First-principles data

We ran r²SCAN on La₂NiCuGa₆ in P4mm and found that its total spin moment is 0.00 μB per formula unit.
We ran r²SCAN on Dy2CdS4 in Fd-3m (remark: 4f moments left out) and found that its magnetic moment is 0.00 μB/formula unit.
When Ba2HfO4 in I4/mmm is calculated with r2SCAN+rVV10, the total spin moment is 0.00 μB per formula unit.
We ran r²SCAN on β-Tm₂Si₂O₇ (remark: 4f moments left out) and found that its total spin moment per formula unit is 0.00 μB.
We ran r²SCAN on L21 Ru₂MnSb and found that its net moment per formula unit is 0.00 μB.
When Li6IrO6 in R-3 is calculated with r²SCAN, the total magnetic moment per formula unit is 0.00 μB.
When Ca₂ZrTiGe₂O₁₀ in P1̄ is calculated with HSE, the magnetic moment is 0.00 μB per formula unit.
We ran GGA-PBEsol on IrMnO₄ in Cmmm (remark: not the ground state) and found that its total magnetic moment per formula unit is 2.10 μB.
We ran DFT-LDA on CrFeSi₂ in Fm3̄m and found that its total spin moment per formula unit is 0.00 μB.
When RhCo in P6̄m2 is calculated with GGA-PBE, the net moment is 2.49 μB/formula unit.
We ran r2SCAN+rVV10 on NbSe₃ in P2₁/m and found that its total spin moment is 0.00 μB/formula unit.
When BeBPS in Pmn21 is calculated with HSE, the magnetic moment per formula unit is 0.00 μB.
We ran r²SCAN on HfVF₆ in Fm3̄m and found that its total magnetic moment is 0.00 μB/formula unit.
When Pd₃RhNi in Cm is calculated with GGA-PBEsol (remark: another spin order may be lower), the total spin moment per formula unit is 2.38 μB.
When TiCoGe in P6̄2m is calculated with rVV10, the magnetic moment is 0.30 μB per formula unit.
We ran GGA-PBE on FeCoNi₂ in C2/m (remark: another spin order may be lower) and found that its net moment is 5.72 μB/formula unit.
We ran r2SCAN0 on calcite-type ScBO₃ and found that its magnetic moment is 0.00 μB per formula unit.
We ran r2SCAN+rVV10 on TlBi₃Te₂I₆ in C2 and found that its total magnetization per formula unit is 0.00 Bohr magnetons.
When VClF₂ in Pnma is calculated with r²SCAN, the magnetic moment is 0.00 μB/formula unit.
We ran r²SCAN on Lu₂CS in R3̄m and found that its magnetic moment is 0.00 μB/formula unit.
When AgCrTe₂ in R3̄m is calculated with DFT-LDA (remark: other calculations of this phase find no net moment), the net moment per formula unit is 3.01 μB.
When Cu2ZnSnO4 in P-3m1 is calculated with LDA+U, the total magnetic moment is 0.00 μB per formula unit.
When B19 TiPd in Pmma is calculated with GGA-PBEsol, the net magnetic moment is 0.00 μB/formula unit.
When Cr₆PtSi in Pm3̄ is calculated with r²SCAN, the M_tot is 0.00 μB per formula unit.